Crystal & Space group & Method & Direct absorption at 589 nm [per μm] & Efficiency of an ideal solar cell 0.5 μm thick by direct absorption [%] \\
\hline
irarsite (IrAsS) & P213 & r2SCAN shifted to the HSE06 gap & 0.00 & 4.7 \\
K4AgMg3F12 & Im-3m & r2SCAN shifted to the HSE06 gap & 0.00 & 1.3 \\
AuFr2AsCl6 & Fm-3m & r2SCAN+rVV10 shifted to the HSE06 gap & 0.00 & 4.4 \\
Ba2CrAmO6 & Fm-3m & r2SCAN+U shifted to the HSE06 gap & 0.00 & 8.6 \\
Cs2AsBrCl6 & Fm-3m & r2SCAN+rVV10 shifted to the HSE06 gap & 56 & 12.0 \\
half-Heusler RhTiSb & F-43m & r2SCAN shifted to the HSE06 gap & 0.00 & 8.0 \\
SnPdZr & F-43m & r2SCAN shifted to the HSE06 gap & 45 & 10.4 \\
TaPtGa & F-43m & r2SCAN shifted to the HSE06 gap & 14 & 29.5 \\
CuBiFr2Br6 & Fm-3m & r2SCAN+rVV10 shifted to the HSE06 gap & 0.00 & 3.5 \\